According to r2SCAN with HSE06 band edges, oxygen substituting for arsenic (O<sub>As</sub>) in MgSiAsP in Cc has a zero-phonon line for electron capture in charge state +1 of 1.10 eV and a classical electron capture barrier ΔE<sub>b</sub> (initial charge +1) of 0.01 eV.

According to r2SCAN with HSE06 band edges, lanthanum substituting for calcium (La<sub>Ca</sub>) in scheelite calcium tungstate (remark: further charges may be stable) has a ZPL position for hole capture by a center of charge 0 of 4.46 eV, a reorganisation energy λ for hole capture by a centre of charge 0 of 0.95 eV, a mean phonon energy ħω for hole capture at q = 0 of 85 meV, a lower-bound Huang-Rhys factor for capture of a hole by the defect with charge 0 of 11.2, a classical barrier for nonradiative hole capture in charge state 0 of 3.26 eV and a photoluminescence peak energy for radiative recombination of a valence-band hole with the defect in charge state 0 of 3.51 eV.

At the r2SCAN with HSE06 band edges level, nitrogen substituting for oxygen (N<sub>O</sub>) in Ba<sub>2</sub>SrWO<sub>6</sub> in C2/m (crystallographic position 8j, x/a = 0.04, y/b = 0.27, z/c = 0.32) shows a zero-phonon line for electron capture in charge state 0 of 2.51 eV, a relaxation energy E<sub>rel</sub> (electron capture, initial charge 0) of 1.65 eV, an average phonon energy for electron capture in charge state 0 of 45 meV, a S (Huang–Rhys, lower bound) for e⁻ capture at q = 0 of 36.3, a classical electron capture barrier ΔE<sub>b</sub> (initial charge 0) of 0.11 eV and a PL peak position for radiative electron capture by the 0 charge state of 0.86 eV.

According to r2SCAN with HSE06 band edges, potassium substituting for barium (K<sub>Ba</sub>) in Ba(PF<sub>6</sub>)F in P-1 (remark: further charges may be stable) has a zero-phonon line for electron capture in charge state 0 of 5.89 eV, a relaxation energy E<sub>rel</sub> (electron capture, initial charge 0) of 2.81 eV, an average phonon energy for electron capture in charge state 0 of 47 meV, a S (Huang–Rhys, lower bound) for e⁻ capture at q = 0 of 60.4, a classical electron capture barrier ΔE<sub>b</sub> (initial charge 0) of 0.84 eV and a PL peak position for radiative electron capture by the 0 charge state of 3.08 eV.

At the r2SCAN+rVV10 with HSE06 band edges level, an arsenic-on-indium antisite defect (As<sub>In</sub>) in CuPt-ordered InAs<sub>0.5</sub>P<sub>0.5</sub> in R3m (Wyck. 3a, frac. coords. 0 0 0) (remark: further charges may be stable) shows a ZPL position for hole capture by a center of charge +1 of 0.45 eV, a reorganisation energy λ for hole capture by a centre of charge +1 of 0.19 eV, a mean phonon energy ħω for hole capture at q = +1 of 24 meV, a lower-bound Huang-Rhys factor for capture of a hole by the defect with charge +1 of 7.6, a classical barrier for nonradiative hole capture in charge state +1 of 0.09 eV and a photoluminescence peak energy for radiative recombination of a valence-band hole with the defect in charge state +1 of 0.26 eV.

According to r2SCAN with HSE06 band edges, Ge on Ti's site in TiGe2O6 in C2/c (remark: further charges may be stable) has a zero-phonon line for electron capture in charge state +1 of 4.13 eV, a relaxation energy E<sub>rel</sub> (electron capture, initial charge +1) of 1.38 eV, an average phonon energy for electron capture in charge state +1 of 53 meV, a S (Huang–Rhys, lower bound) for e⁻ capture at q = +1 of 26.1, a classical electron capture barrier ΔE<sub>b</sub> (initial charge +1) of 1.38 eV and a PL peak position for radiative electron capture by the +1 charge state of 2.75 eV.

According to r2SCAN+rVV10 with HSE06 band edges, Cl on O's site in C28H20Br2HgN8O2 in P-1 (remark: further charges may be stable) has a zero-phonon line for electron capture in charge state +1 of 1.68 eV, a relaxation energy E<sub>rel</sub> (electron capture, initial charge +1) of 0.36 eV, an average phonon energy for electron capture in charge state +1 of 126 meV, a PL peak position for radiative electron capture by the +1 charge state of 1.32 eV and a FWHM at 300 K of the luminescence from electron capture by a centre of charge +1 of 0.50 eV.

According to r2SCAN with HSE06 band edges, nitrogen substituting for oxygen (N<sub>O</sub>) in rutile hafnium oxide (remark: further charges may be stable) has a zero-phonon line for electron capture in charge state 0 of 3.73 eV.

At the r2SCAN+rVV10 with HSE06 band edges level, Se vacancy in Ag2GaAlSe4 in I-4 shows a ZPL position for hole capture by a center of charge -1 of 1.47 eV, a reorganisation energy λ for hole capture by a centre of charge -1 of 0.26 eV, a mean phonon energy ħω for hole capture at q = -1 of 22 meV, a lower-bound Huang-Rhys factor for capture of a hole by the defect with charge -1 of 11.4, a classical barrier for nonradiative hole capture in charge state -1 of 1.45 eV and a photoluminescence peak energy for radiative recombination of a valence-band hole with the defect in charge state -1 of 1.22 eV.

At the r2SCAN with HSE06 band edges level, yttrium substituting for calcium (Y<sub>Ca</sub>) in calcium diselenite (CaSe<sub>2</sub>O<sub>5</sub>) in Pbca shows a ZPL position for hole capture by a center of charge 0 of 2.62 eV, a reorganisation energy λ for hole capture by a centre of charge 0 of 1.54 eV, a mean phonon energy ħω for hole capture at q = 0 of 43 meV, a lower-bound Huang-Rhys factor for capture of a hole by the defect with charge 0 of 36.1, a classical barrier for nonradiative hole capture in charge state 0 of 0.19 eV and a photoluminescence peak energy for radiative recombination of a valence-band hole with the defect in charge state 0 of 1.08 eV.

At the r2SCAN+rVV10 with HSE06 band edges level, nitrogen substituting for selenium (N<sub>Se</sub>) in BaGa<sub>2</sub>Se<sub>4</sub> in Cccm (Wyckoff position 8l (0.24, 0.91, 0)) shows a zero-phonon line for electron capture in charge state 0 of 1.92 eV, a relaxation energy E<sub>rel</sub> (electron capture, initial charge 0) of 0.85 eV, an average phonon energy for electron capture in charge state 0 of 22 meV, a S (Huang–Rhys, lower bound) for e⁻ capture at q = 0 of 37.8, a classical electron capture barrier ΔE<sub>b</sub> (initial charge 0) of 0.34 eV and a PL peak position for radiative electron capture by the 0 charge state of 1.07 eV.

According to r2SCAN with HSE06 band edges, magnesium substituting for indium (Mg<sub>In</sub>) in hexagonal InGaO<sub>3</sub> in P6<sub>3</sub>/mmc has a zero-phonon line for electron capture in charge state 0 of 2.33 eV, a relaxation energy E<sub>rel</sub> (electron capture, initial charge 0) of 1.03 eV, an average phonon energy for electron capture in charge state 0 of 52 meV, a S (Huang–Rhys, lower bound) for e⁻ capture at q = 0 of 19.7, a classical electron capture barrier ΔE<sub>b</sub> (initial charge 0) of 0.41 eV and a PL peak position for radiative electron capture by the 0 charge state of 1.30 eV.

According to r2SCAN with HSE06 band edges, a silver vacancy (V<sub>Ag</sub>) in AgZn<sub>3</sub>InS<sub>5</sub> in P1 (Wyck. 1a, frac. coords. 0 0 0) (remark: further charges may be stable) has a zero-phonon line for electron capture in charge state 0 of 2.13 eV, a relaxation energy E<sub>rel</sub> (electron capture, initial charge 0) of 0.87 eV, an average phonon energy for electron capture in charge state 0 of 16 meV, a S (Huang–Rhys, lower bound) for e⁻ capture at q = 0 of 55.1, a classical electron capture barrier ΔE<sub>b</sub> (initial charge 0) of 0.46 eV and a PL peak position for radiative electron capture by the 0 charge state of 1.27 eV.

According to r2SCAN+rVV10 with HSE06 band edges, a sulfur vacancy (V<sub>S</sub>) in CsPrS<sub>2</sub> in R-3m (remark: further charges may be stable) has a ZPL position for hole capture by a center of charge +1 of 1.98 eV, a reorganisation energy λ for hole capture by a centre of charge +1 of 0.65 eV, a mean phonon energy ħω for hole capture at q = +1 of 22 meV, a lower-bound Huang-Rhys factor for capture of a hole by the defect with charge +1 of 30.3, a classical barrier for nonradiative hole capture in charge state +1 of 0.67 eV and a photoluminescence peak energy for radiative recombination of a valence-band hole with the defect in charge state +1 of 1.32 eV.

At the r2SCAN with HSE06 band edges level, fluorine substituting for oxygen (F<sub>O</sub>) in strontium cyanate (SrC<sub>2</sub>O<sub>2</sub>N<sub>2</sub>) in R3c (at (0.17, 0.42, 0.54) on the 18b Wyckoff position) (remark: further charges may be stable) shows a ZPL position for hole capture by a center of charge -1 of 2.93 eV, a reorganisation energy λ for hole capture by a centre of charge -1 of 1.66 eV, a mean phonon energy ħω for hole capture at q = -1 of 109 meV, a classical barrier for nonradiative hole capture in charge state -1 of 0.24 eV, a photoluminescence peak energy for radiative recombination of a valence-band hole with the defect in charge state -1 of 1.27 eV and a 300 K emission peak width (FWHM) for capture of a VBM hole by the -1 charge state of 1.01 eV.

At the r2SCAN with HSE06 band edges level, Sn on In's site in CuInSiS4 in I-4 shows a ZPL position for hole capture by a center of charge 0 of 1.59 eV, a reorganisation energy λ for hole capture by a centre of charge 0 of 0.43 eV, a mean phonon energy ħω for hole capture at q = 0 of 32 meV, a lower-bound Huang-Rhys factor for capture of a hole by the defect with charge 0 of 13.4, a classical barrier for nonradiative hole capture in charge state 0 of 0.78 eV and a photoluminescence peak energy for radiative recombination of a valence-band hole with the defect in charge state 0 of 1.16 eV.

According to r2SCAN+rVV10 with HSE06 band edges, Te vacancy in AgGaTe2 in I-42d has a ZPL position for hole capture by a center of charge -1 of 0.64 eV and a mean phonon energy ħω for hole capture at q = -1 of 16 meV.

According to r2SCAN with HSE06 band edges, Sb on Cd's site in K3Cd2SbO6 in C2/m (remark: further charges may be stable) has a ZPL position for hole capture by a center of charge +1 of 1.88 eV, a reorganisation energy λ for hole capture by a centre of charge +1 of 1.02 eV, a mean phonon energy ħω for hole capture at q = +1 of 50 meV, a lower-bound Huang-Rhys factor for capture of a hole by the defect with charge +1 of 20.3, a classical barrier for nonradiative hole capture in charge state +1 of 0.18 eV and a photoluminescence peak energy for radiative recombination of a valence-band hole with the defect in charge state +1 of 0.86 eV.

At the HSE level, a zinc-on-silicon antisite defect (Zn<sub>Si</sub>) in wurtzite-derived zinc silicon nitride shows a zero-phonon line for electron capture in charge state -1 of 3.14 eV, a relaxation energy E<sub>rel</sub> (electron capture, initial charge -1) of 0.56 eV, an average phonon energy for electron capture in charge state -1 of 75 meV, a S (Huang–Rhys, lower bound) for e⁻ capture at q = -1 of 7.5, a classical electron capture barrier ΔE<sub>b</sub> (initial charge -1) of 2.96 eV and a PL peak position for radiative electron capture by the -1 charge state of 2.58 eV.

According to r2SCAN+rVV10 with HSE06 band edges, Cl on O's site in Rb2(OH)Br in P21/m has a ZPL position for hole capture by a center of charge 0 of 3.32 eV and a reorganisation energy λ for hole capture by a centre of charge 0 of 3.19 eV.

According to r2SCAN with HSE06 band edges, Cl on O's site in GeSi2O6 in C2/c (site 8f at 0.11 0.12 0.55) has a ZPL position for hole capture by a center of charge 0 of 4.00 eV, a reorganisation energy λ for hole capture by a centre of charge 0 of 2.44 eV, a mean phonon energy ħω for hole capture at q = 0 of 47 meV, a photoluminescence peak energy for radiative recombination of a valence-band hole with the defect in charge state 0 of 1.56 eV and a 300 K emission peak width (FWHM) for capture of a VBM hole by the 0 charge state of 0.94 eV.

According to r2SCAN with HSE06 band edges, aluminum substituting for hafnium (Al<sub>Hf</sub>) in BaHf<sub>2</sub>O<sub>5</sub> in C2/m (4i site at (0.29, 0, 0.13)) has a zero-phonon line for electron capture in charge state 0 of 4.17 eV, a relaxation energy E<sub>rel</sub> (electron capture, initial charge 0) of 1.64 eV, an average phonon energy for electron capture in charge state 0 of 59 meV, a S (Huang–Rhys, lower bound) for e⁻ capture at q = 0 of 27.7, a classical electron capture barrier ΔE<sub>b</sub> (initial charge 0) of 0.97 eV and a PL peak position for radiative electron capture by the 0 charge state of 2.52 eV.

According to DD-RSH-CAM, an oxygen vacancy (V<sub>O</sub>) in ordered Hf<sub>0.5</sub>Ti<sub>0.5</sub>O<sub>2</sub> in P-1 (2i site at (0.29, 0.04, 0.38)) (remark: further charges may be stable) has a ZPL position for hole capture by a center of charge +1 of 3.82 eV, a reorganisation energy λ for hole capture by a centre of charge +1 of 1.24 eV, a mean phonon energy ħω for hole capture at q = +1 of 79 meV and a lower-bound Huang-Rhys factor for capture of a hole by the defect with charge +1 of 15.6.

According to r2SCAN+rVV10 with HSE06 band edges, a cesium-on-terbium antisite defect (Cs<sub>Tb</sub>) in CsTbZnSe<sub>3</sub> in Cmcm (remark: further charges may be stable) has a zero-phonon line for electron capture in charge state -1 of 1.78 eV, a relaxation energy E<sub>rel</sub> (electron capture, initial charge -1) of 0.62 eV, an average phonon energy for electron capture in charge state -1 of 16 meV, a S (Huang–Rhys, lower bound) for e⁻ capture at q = -1 of 38.4, a classical electron capture barrier ΔE<sub>b</sub> (initial charge -1) of 0.55 eV and a PL peak position for radiative electron capture by the -1 charge state of 1.16 eV.

At the r2SCAN with HSE06 band edges level, Sr on Na's site in NaBH4 in P42/nmc shows a ZPL position for hole capture by a center of charge 0 of 6.46 eV, a reorganisation energy λ for hole capture by a centre of charge 0 of 0.56 eV, a mean phonon energy ħω for hole capture at q = 0 of 106 meV, a lower-bound Huang-Rhys factor for capture of a hole by the defect with charge 0 of 5.3, a classical barrier for nonradiative hole capture in charge state 0 of 15.48 eV and a photoluminescence peak energy for radiative recombination of a valence-band hole with the defect in charge state 0 of 5.90 eV.

According to DD-RSH-CAM, nitrogen substituting for selenium (N<sub>Se</sub>) in copper zinc silicon selenide (Cu<sub>2</sub>ZnSiSe<sub>4</sub>) in Pmn2<sub>1</sub> (Wyck. 2a, frac. coords. 0 0.68 0.35) (remark: further charges may be stable) has a zero-phonon line for electron capture in charge state 0 of 1.39 eV, a relaxation energy E<sub>rel</sub> (electron capture, initial charge 0) of 0.22 eV, an average phonon energy for electron capture in charge state 0 of 59 meV, a S (Huang–Rhys, lower bound) for e⁻ capture at q = 0 of 3.7, a classical electron capture barrier ΔE<sub>b</sub> (initial charge 0) of 1.57 eV and a PL peak position for radiative electron capture by the 0 charge state of 1.17 eV.

According to r2SCAN with HSE06 band edges, an oxygen self-interstitial (O<sub>i</sub>) in La<sub>3</sub>AgO<sub>6</sub> in P2/m has a zero-phonon line for electron capture in charge state +1 of 1.42 eV, a relaxation energy E<sub>rel</sub> (electron capture, initial charge +1) of 1.03 eV, an average phonon energy for electron capture in charge state +1 of 45 meV, a S (Huang–Rhys, lower bound) for e⁻ capture at q = +1 of 22.7 and a classical electron capture barrier ΔE<sub>b</sub> (initial charge +1) of 0.04 eV.

According to r2SCAN with HSE06 band edges, manganese substituting for molybdenum (Mn<sub>Mo</sub>) in barium trimolybdate (BaMo<sub>3</sub>O<sub>10</sub>) in P2<sub>1</sub>/c (4e site (0.35, 0.63, 0.41)) (remark: further charges may be stable) has a zero-phonon line for electron capture in charge state +1 of 1.98 eV, a relaxation energy E<sub>rel</sub> (electron capture, initial charge +1) of 0.87 eV, an average phonon energy for electron capture in charge state +1 of 75 meV, a S (Huang–Rhys, lower bound) for e⁻ capture at q = +1 of 11.6 and a PL peak position for radiative electron capture by the +1 charge state of 1.11 eV.

According to r2SCAN with HSE06 band edges, an arsenic vacancy (V<sub>As</sub>) in sodium thioarsenite (Na<sub>3</sub>AsS<sub>3</sub>) in P2<sub>1</sub>3 (remark: further charges may be stable) has a ZPL position for hole capture by a center of charge 0 of 1.86 eV and a classical barrier for nonradiative hole capture in charge state 0 of 0.00 eV.

At the r2SCAN+rVV10 with HSE06 band edges level, a magnesium vacancy (V<sub>Mg</sub>) in CaAl2Si2-type BaMg<sub>2</sub>As<sub>2</sub> in P-3m1 shows a zero-phonon line for electron capture in charge state -1 of 0.99 eV, a relaxation energy E<sub>rel</sub> (electron capture, initial charge -1) of 0.27 eV, an average phonon energy for electron capture in charge state -1 of 25 meV, a S (Huang–Rhys, lower bound) for e⁻ capture at q = -1 of 10.8, a classical electron capture barrier ΔE<sub>b</sub> (initial charge -1) of 0.49 eV and a PL peak position for radiative electron capture by the -1 charge state of 0.72 eV.

According to r2SCAN with HSE06 band edges, Si on N's site in Hf2(CN2)N2 in P-3m1 (site 2c at 0 0 0.15) (remark: further charges may be stable) has a ZPL position for hole capture by a center of charge -1 of 2.19 eV, a reorganisation energy λ for hole capture by a centre of charge -1 of 0.96 eV, a mean phonon energy ħω for hole capture at q = -1 of 51 meV, a classical barrier for nonradiative hole capture in charge state -1 of 0.39 eV, a photoluminescence peak energy for radiative recombination of a valence-band hole with the defect in charge state -1 of 1.23 eV and a 300 K emission peak width (FWHM) for capture of a VBM hole by the -1 charge state of 0.60 eV.

At the r2SCAN with HSE06 band edges level, a F dopant on an O site (FO) in TaCoSr2O6 in Fm-3m, #225 shows a ZPL position for hole capture by a center of charge 0 of 2.86 eV, a reorganisation energy λ for hole capture by a centre of charge 0 of 0.71 eV, a mean phonon energy ħω for hole capture at q = 0 of 90 meV, a lower-bound Huang-Rhys factor for capture of a hole by the defect with charge 0 of 7.9, a classical barrier for nonradiative hole capture in charge state 0 of 1.61 eV and a photoluminescence peak energy for radiative recombination of a valence-band hole with the defect in charge state 0 of 2.14 eV.